Simulation summary

Task: estimate the r²SCAN+rVV10 result for Ba8Pd2As (P-1, No. 2).
Answer: E_hull 56 meV/atom, cohesion energy 3.20 eV/atom, electronic DOS g(EF) 0.56 per eV per atom, bare Sommerfeld coefficient 14.4 mJ/(mol K²) and mass density 4.80 g cm⁻³

Q: What does DFT-r2SCAN give for HfPtGa2 (Cmcm, No. 63)?
A: The E_hull is 40 meV/atom, the cohesion energy is 5.20 eV/atom, the electronic DOS g(EF) is 0.30 per eV per atom, the bare Sommerfeld coefficient is 2.88 mJ/(mol K²), the mass density is 12.86 g cm⁻³ and the formation energy per atom including spin-orbit coupling is -0.760 eV/atom.

Task: estimate the DFT-r2SCAN result for BaRhIn (P213, No. 198).
Answer: E_hull 33 meV/atom, cohesion energy 3.77 eV/atom, electronic DOS g(EF) 0.54 per eV per atom, bare Sommerfeld coefficient 3.84 mJ/(mol K²) and mass density 6.56 g cm⁻³

Task: estimate the r²SCAN+rVV10 result for In3Se4 (C2/m).
Answer: E_hull 50 meV/atom, cohesion energy 3.30 eV/atom, electronic DOS g(EF) 0.17 per eV per atom, bare Sommerfeld coefficient 2.73 mJ/(mol K²) and mass density 6.06 g cm⁻³

Q: What does DFT-r2SCAN give for W2Mn2Fe2GaAl (P-4m2, No. 115)?
A: The E_hull is 129 meV/atom, the cohesion energy is 4.80 eV/atom, the electronic DOS g(EF) is 0.29 per eV per atom, the bare Sommerfeld coefficient is 5.44 mJ/(mol K²), the mass density is 10.76 g cm⁻³ and the formation energy per atom including spin-orbit coupling is -0.019 eV/atom.

Q: What does DFT-r2SCAN give for Pd2Se3 (C2/m, No. 12)?
A: The E_hull is 111 meV/atom, the cohesion energy is 3.40 eV/atom, the electronic DOS g(EF) is 0.34 per eV per atom, the bare Sommerfeld coefficient is 3.95 mJ/(mol K²) and the mass density is 7.11 g cm⁻³.

Q: What does DFT-r2SCAN give for Zr3NiN (Cmcm, No. 63)?
A: The E_hull is 0.0 meV/atom, the cohesion energy is 6.35 eV/atom, the electronic DOS g(EF) is 0.47 per eV per atom, the bare Sommerfeld coefficient is 5.55 mJ/(mol K²) and the mass density is 7.12 g cm⁻³.

Task: estimate the DFT-r2SCAN result for Ba2Ir3PtSn4 (P-4m2, No. 115).
Answer: E_hull 51 meV/atom, cohesion energy 4.97 eV/atom, electronic DOS g(EF) 0.78 per eV per atom, bare Sommerfeld coefficient 18.3 mJ/(mol K²), mass density 10.69 g cm⁻³ and formation energy per atom including spin-orbit coupling -0.531 eV/atom

Q: What does r²SCAN+rVV10 give for CsRhUSe3 (Cmcm)?
A: The E_hull is 29 meV/atom, the cohesion energy is 4.69 eV/atom, the electronic DOS g(EF) is 0.33 per eV per atom, the bare Sommerfeld coefficient is 4.68 mJ/(mol K²), the mass density is 7.16 g cm⁻³ and the formation energy per atom including spin-orbit coupling is -1.246 eV/atom.

Q: What does DFT-r2SCAN give for Ce2Fe17H3 (R-3m, No. 166)?
A: The E_hull is 112 meV/atom, the cohesion energy is 4.31 eV/atom, the electronic DOS g(EF) is 0.66 per eV per atom, the bare Sommerfeld coefficient is 34.1 mJ/(mol K²) and the mass density is 7.61 g cm⁻³.

Task: estimate the DFT-r2SCAN result for MgMnRhCu (I-4m2, No. 119).
Answer: E_hull 39 meV/atom, cohesion energy 3.87 eV/atom, electronic DOS g(EF) 0.26 per eV per atom, bare Sommerfeld coefficient 2.40 mJ/(mol K²) and mass density 7.24 g cm⁻³

Q: What does DFT-r2SCAN give for TbPtSi (Pnma, No. 62) (remark: 4f levels left out)?
A: The E_hull is 11 meV/atom, the electronic DOS g(EF) is 0.42 per eV per atom, the bare Sommerfeld coefficient is 2.97 mJ/(mol K²), the mass density is 11.31 g cm⁻³ and the formation energy per atom including spin-orbit coupling is -1.268 eV/atom.